rock-salt RbBr (Fm-3m) by r²SCAN+rVV10 => volume of the conventional unit cell 321.0 Å³, number of formula units Z 4
LuOCl (P4/nmm) by SCAN => volume of the conventional unit cell (Z = 2) 95.78 Å³
BaSrRu2O6 (P4/mmm) by PBE => volume of the conventional unit cell (10 atoms) 128.9 Å³, volume per atom 12.89 Å³
Ge<sub>3</sub>C (#115) by revPBE => volume of the conventional unit cell (Z = 1) 71.15 Å³
Hf<sub>2</sub>RhAu<sub>3</sub> (#99) by HISS => volume of the conventional unit cell (Z = 1) 106.0 Å³, volume per atom 17.67 Å³
Sn6SiS8 (F-43m) by r²SCAN+rVV10 => volume of the conventional unit cell 1842 Å³, number of formula units Z 4, volume per atom 30.70 Å³
BaBi<sub>2</sub>Sc<sub>2</sub>S<sub>7</sub> (#155) by SevenNet-l3i5 (machine-learned potential) => volume of the conventional unit cell (hexagonal axes) 1343 Å³, number of atoms in the cell 36
MgGaAlSe<sub>2</sub>STe (#1) by r2SCAN => volume of the conventional unit cell (Z = 1) 185.3 Å³, volume per atom 26.47 Å³
Na<sub>2</sub>TiTeO<sub>6</sub> (#225) by HSE06 => volume of the conventional unit cell (40 atoms) 447.4 Å³
Y4Cu4Se3STe4 (Pm) by PBEsol => volume of the conventional unit cell (16 atoms) 400.2 Å³
Al<sub>4</sub>Ni<sub>3</sub>Ag (#115) by PBEsol => volume of the conventional unit cell (8 atoms) 105.4 Å³
HfS<sub>2</sub>Br<sub>2</sub> (#12) by r²SCAN+rVV10 => volume of the conventional unit cell (20 atoms) 517.6 Å³